Calculated properties

| compound | symmetry | case | expt. | functional | remark | mean clamped-ion dielectric constant | isotropically averaged refractive index n(λ → ∞) |
|---|---|---|---|---|---|---|---|
| rhombohedral BaCa₈As₆ (barium calcium arsenide) | R3̄ | - | - | DFT (PBEsol) | - | 7.894 | 2.810 |
| orthorhombic ordered Cs₀.₇₅Rb₀.₂₅Br₀.₇₅I₀.₂₅ | Amm2 | - | - | DFT (r2SCAN) | - | 2.494 | 1.579 |
| trigonal GaSnIO₆ | P312 | - | - | BLYP | doubtful | 6.053 | 2.460 |
| tetragonal MgGa₂Te₄ (magnesium gallium telluride) | I4̄ | - | - | DFT (r2SCAN) | - | 7.571 | 2.752 |
| rhombohedral RhAl₃S₆ (rhodium aluminum sulfide) | R3̄ | - | - | DFT (PBEsol) | doubtful | 11.39 | 3.375 |
| tetragonal CuAl₃As₂Se₂ | P4̄m2 | - | - | DFT (PBEsol) | doubtful | 9.093 | 3.015 |
| monoclinic zinc antimonate (ZnSb₂O₆) | C2/m | - | - | HLE16 | doubtful | 4.056 | 2.014 |
| monoclinic zinc tungstate | - | -1.2% [001] uniaxial strain | unstrained ZnWO4 (P2/c): refractive index 2.19 (single crystal, at 633 nm) | r2SCAN+D3(BJ) | - | 4.879 | 2.209 |